hexagonal ordered ReGe<sub>0.5</sub>Si<sub>0.5</sub> [P-6m2, No. 187], (0001)-oriented surface by r2SCAN → surface formation energy 2.3 J/m²